Calculated properties

We ran DFT-r2SCAN on the (100) face of indium tungstate (Pbcn, #60) and found that its surface ionization energy is 8.26 eV.
When the (0001) face of CdI2-type manganese dioxide is calculated with r2SCAN+U, the surface ionization energy is 8.62 eV.
When the (001) face of VP₂O₇ (P2₁, #4) (top layer O (out of PO₂), then PO (out of PO₂) and O, from the bulk band edges) is calculated with DFT-HSE06, the surface ionization energy is 10.32 eV.
When the (100) surface of orthorhombic CsCaI3 (Pnma) (ending in 2 I over Cs, from the bulk band edges) is calculated with r2SCAN+rVV10, the surface ionization energy is 7.02 eV.
When the (01-11) face of V₂TbK₂RbO₈ (P-3m1, #164) (top layer half a layer of Rb, then KO, from the bulk band edges) is calculated with DFT-r2SCAN (remark: 4f levels left out), the surface ionization energy is 5.23 eV.
When the (110) face of jadeite (AlNaSi₂O₆) (C2/c, #15) (top layer O, then AlO, from the bulk band edges) is calculated with DFT-r2SCAN, the surface ionization energy is 7.90 eV.
When the (111) face of rubidium hexachlorostannate (Fm-3m, #225) (top layer RbCl₃, then Sn, from the bulk band edges) is calculated with DFT-HSE06, the surface ionization energy is 7.75 eV.
We ran DFT-PBEsol on the (010) surface of Rb2AgNbS4 (Fddd) (16.9 Å film) and found that its surface ionization energy is 4.87 eV.